First-principles data

AgCu<sub>3</sub> (P4/mmm); DFT (r2SCAN); TCR at 300 K: 0.35 % per K; ρ(77 K): 0.43 micro-ohm cm; 300 K resistivity of a 8 nm line along the most conductive of the three axes: 10 micro-ohm cm; current-weighted MFP at 300 K: 33 nm; transport relaxation time τ<sub>tr</sub> (Drude model, 300 K): 27 fs; electronic contribution to the thermal conductivity at 300 K (Wiedemann–Franz law): 300 W/m·K
NiGe4As2 (Pnma), (210) surface, no spin; DFT (r2SCAN); γ<sub>surf</sub>: 0.61 J/m^2
ordered Mg<sub>2</sub>Ge<sub>0.5</sub>Si<sub>0.5</sub> (R-3m), neutral Mg vacancy defect; DFT (r2SCAN); vacancy-induced change in total magnetic moment: 0.00 Bohr magnetons
Ge<sub>2</sub>Si<sub>5</sub>C (Amm2), N at the C position, 1 in every 4 substituted; DFT (PBEsol); mean density of states in a window of roughly ±0.4 eV centred on E<sub>F</sub>: 0.183 states/eV per atom
Bi<sub>2</sub>O<sub>6</sub>Se (Ccce), Sn at the Bi position, chemical potentials set by the host's decomposition products; r²SCAN with HSE06 band edges (remark: further charges may be stable); E<sub>f</sub>(q = 0, E<sub>F</sub> = E<sub>VBM</sub>): 2.90 eV; E<sub>f</sub>(q = -1, E<sub>F</sub> = E<sub>VBM</sub>): 5.10 eV
CrAgF<sub>4</sub> (P2<sub>1</sub>/c); DFT (r2SCAN); shear modulus μ: 27 GPa; modulus of elasticity: 71 GPa
Zn<sub>3</sub>MgS<sub>2</sub>Te<sub>2</sub> (Pm); DFT (PBEsol); bulk modulus B: 55 GPa
K<sub>2</sub>SiB<sub>6</sub>As (R-3m); hybrid DFT (HSE06); calculated smallest direct gap: 2.76 eV
Al<sub>6</sub>Rh<sub>2</sub>CoRu<sub>3</sub> (Cmmm); DFT (PBEsol) (remark: doubtful: it relaxed to a cell whose proportions differ from the given one's by over 8%); polycrystalline longitudinal sound velocity: 6.859 km/s; polycrystalline transverse sound velocity: 3.886 km/s; elastic Debye temperature θ<sub>D</sub>: 548.8 K
Rb2NpCl8 (C2/m); r²SCAN+U; V<sub>zz</sub> at the Rb nucleus: 0.94 ×10²¹ V/m²; asymmetry parameter η of the Rb EFG tensor: 0.53; absolute value of the nuclear quadrupole coupling constant of rubidium: 3.03 MHz; frequency of the uppermost Rb NQR line: 1.58 MHz
Ni<sub>3</sub>Ta (Pm-3n); DFT (LDA); heat of formation: -0.31 eV atom⁻¹
MgCu<sub>3</sub>Ge<sub>4</sub>O<sub>12</sub> (Pmma), double counting: following, bands: r2scan, kelvin: 600; r²SCAN+DMFT at 600 K; magnetic-ion PDOS normalized to the total DOS at the poorer DMFT gap edge (0 when the gap is absent or determined by a wide band): 43 %
CdHg3MgSe5 (Imm2), at 4.5 GPa; hybrid DFT (HSE06) (remark: doubtful); optical constant k at λ = 589 nm: 0.449; n at 193 nm: 2.345
NiCuBaF<sub>7</sub> (C2); r²SCAN+U; V/N: 12.7 Å³ per atom
GaBr2I (P-1), at 2 GPa; DFT (LDA); softest optical mode frequency at q = 0 (negative if unstable): 36.84 cm⁻¹
PtK<sub>2</sub>As<sub>2</sub> (Cmcm); DFT (r2SCAN); V/N: 28.1 Å³ per atom
BaPd2Zn2 (Fddd); DFT (r2SCAN); Ba 5d partial density of states at the Fermi level per eV per Ba atom: 0.60; Pd 4d partial density of states at the Fermi level per eV per Pd atom: 0.13; Zn 3d partial density of states at the Fermi level per eV per Zn atom: 0.006
InAl3P4 (P-43m), P on Al's site; hybrid DFT (HSE06); (+/2+) charge transition level above the VBM: 1.26 eV; (+/2+) charge transition level below the CBM: 1.14 eV; (0/+) charge transition level above the VBM: 1.56 eV; (0/+) charge transition level below the CBM: 0.85 eV; (−/0) charge transition level above the VBM: 2.03 eV; (−/0) charge transition level below the CBM: 0.38 eV
Bi<sub>7</sub>Pt<sub>2</sub>Ba<sub>3</sub> (P2/m); r²SCAN+rVV10; Ba 5d partial density of states at the Fermi level per eV per Ba atom: 0.32; Pt 5d partial density of states at the Fermi level per eV per Pt atom: 0.31; Bi 6s partial density of states at the Fermi level per eV per Bi atom: 0.047; Bi 6p partial density of states at the Fermi level per eV per Bi atom: 0.49
LaPN<sub>2</sub> (C2/c); DFT (r2SCAN) (remark: without LO-TO splitting); highest-frequency Γ mode without LO–TO splitting: 990 cm⁻¹
Cd<sub>2</sub>MgRb<sub>3</sub>F<sub>9</sub> (P-3m1); r²SCAN shifted to the HSE06 gap; long-wavelength refractive index: 1.49; ε<sub>inf</sub>: 2.21; n at 589 nm: 1.50; zero-frequency electronic birefringence Δn(0): 0.001; optical birefringence at 589 nm: 0.001; Abbe number: 88
TaNbWMo (P4222); r²SCAN+SOC; V/N: 16.7 Å³ per atom
HfMg<sub>2</sub>As (P4/nmm); r²SCAN+rVV10; crystallographic density D<sub>x</sub>: 6.18 g/cm^3; signed distance to the hull of all other phases (positive above): 282 meV/atom; atomisation energy per atom: 3.66 eV atom⁻¹; total DOS at the Fermi energy: 0.40 per eV per atom
BaAg2O2 (I41/amd), neutral O vacancy, O-rich; DFT (r2SCAN); E<sub>f</sub>: 2.90 eV